{"formula": "Sr₂Pd₂Mn₂SiGe₃", "sg": "#5", "xc": "HISS", "remark": "doubtful", "unit cell volume [Å³]": 400.4, "number of formula units Z": 2}